Calculated properties

Compound & Symmetry & Case & Method & Calculated widest band gap in the vicinity of the Fermi level [eV] & Calculated HOMO-LUMO gap [eV] \\
\hline
orthorhombic TaAg$_{3}$Se$_{2}$Te$_{2}$ & Cmm2 & neutral V$_\text{Ag}$ center (site 1 of 2), cell size N$_{atoms}$ = 32 & HSE06 & 1.976 & 0.000 \\